Task: estimate the r2SCAN+U result for O7 P2 V1 (space group Fdd2) (at 600 K).
Answer: a-axis κph within one 100 nm crystallite 1.6 W/(m·K), intragranular κ_lat along the b axis (grain size 100 nm) 1.9 W/(m·K) and c-axis κph within one 100 nm crystallite 1.8 W/(m·K)